Calculated properties

- rhombohedral CaHf3Pt3CuSn3Sb (R3m): DFT (r2SCAN) conventional cell volume (hexagonal axes, 36 atoms) 775.4 Å³, volume per atom 21.54 Å³
- hexagonal VPdNi (P-6m2): optB86b-vdW volume of the unit cell (3 atoms) 38.54 Å³, volume per atom 12.85 Å³